DFT results

Within r²SCAN+rVV10, Cs3Hg2Cl2F5 (I4/mmm) is found to have a modulus of rigidity of 10.1 GPa, a Young's modulus E of 27.4 GPa, a Poisson ratio of 0.36, a volumetric mass density of 5.80 g/cc, a K of 33.5 GPa and a universal anisotropy index A^U of 4.8.